First-principles data

Lu2TaC2 (P-3m1) | r²SCAN+rVV10 | cell volume (Z = 1): 77.85 Å³
Ag2 As1 Ca2 Sb1 (Pmm2) | PBE | cell volume: 151.6 Å³ | number of atoms in the cell: 6
molybdenum disulphide (I-42d) | r²SCAN+D4 | cell volume: 288.8 Å³ | number of formula units Z: 4
CdP2H6I2 (C2/m) | r²SCAN+rVV10 | cell volume (22 atoms): 425.0 Å³
tetragonal strontium molybdate | PET-OMATPES (a learned potential that was trained on r²SCAN), at its own relaxed structure and not DFT's | cell volume: 351.1 Å³ | number of atoms in the cell: 24 | volume per atom: 14.63 Å³
Al1 Ir1 Si1 (Cmce) | r2SCAN | cell volume: 713.3 Å³ | number of formula units Z: 16
Hf1 N3 Nb1 Ti1 (P312) | r²SCAN+rVV10 | cell volume: 131.0 Å³ | number of atoms in the cell: 12
Ge1 Pd5 (C2/m) | PBEsol | cell volume (Z = 4): 349.8 Å³